Calculated properties

1. MgAlO(BO3) (C2/m): r²SCAN magnetic moment per atom 0.00 μ_B/atom
2. B$_{4}$NPAs$_{2}$ (P-4m2, tetragonal): GGA-PBEsol (remark: doubtful: the gap is so narrow that the bands may be inverted) electron effective mass m* 0.29 m_e
3. ZnSrPF (P4/nmm, tetragonal), temperature: 300 K: r²SCAN phonon thermal conductivity along the a axis 6.8 W/(m K), lattice thermal conductivity along [010] 6.8 W/(m K), κ$_{L}$ along c 4.5 W/(m K)
4. AlZnPSe (R3m, rhombohedral), interstitial H atom: r²SCAN with HSE06 band edges (+/-) thermodynamic transition level above the valence band edge 1.47 eV, (+/-) thermodynamic transition level below the conduction band edge 1.44 eV
5. HfCuSi (hafnium copper silicide) (Pnma, orthorhombic), (210) slab: r²SCAN (remark: on (210), N next to Hf, H to Hf and Si) energy barrier for NH$_{3}$ dissociation from the molecularly adsorbed state (r²SCAN) 1.16 eV, adsorption energy ΔE$_{ads}$ of NH$_{3}$ dissociated into neighboring fragments, calculated with r2SCAN -0.99 eV, r2SCAN transition-state energy for NH$_{3}$ dissociation -0.313 eV
6. CsDyMnCl6 (P312): r²SCAN+U+rVV10 nearest-neighbour bond length d(Mn–Cl) 2.55 Å, nearest-neighbour bond length d(Dy–Cl) 2.63 Å, nearest-neighbour bond length d(Cs–Cl) 3.43 Å
7. Y-Ag-Zn compound Y$_{3}$AgZn$_{2}$ (P4/mmm, tetragonal), (101) slab, slab thickness = 10.1 Å: GGA-PBEsol WF 3.37 eV
8. c-In$_{2}$O$_{3}$, In-site vacancy paired with Hf incorporated on the In sublattice: HSE total spin moment for q = -2 0 μ_B
9. W-Cr-Pt compound W$_{3}$CrPt$_{8}$ (Pmmm, orthorhombic): r²SCAN enthalpy of formation -0.35 eV/atom
10. amorphous Ti83Al17 oxide: r²SCAN+rVV10 (remark: a learned potential made the glass) high-frequency dielectric constant ε$_{∞}$ 5.23, relative permittivity ε$_{r}$ (static) 25.4
11. Re$_{2}$RbO$_{4}$F$_{7}$ (P2/c, monoclinic): r²SCAN+rVV10 4p-projected electron count per Rb site in the occupied bands 6.0, Rb 4p-band center vs. VBM (occupied states) -6.66 eV, 5d-projected electron count per Re site in the occupied bands 3.7, Re 5d-band center vs. VBM (occupied states) -4.62 eV, 2p-projected electron count per O site in the occupied bands 4.5, O 2p-band center vs. VBM (occupied states) -1.95 eV
12. Ba$_{4}$ZnO (barium zinc oxide) (Cmcm, orthorhombic), (100) slab: r²SCAN WF 2.28 eV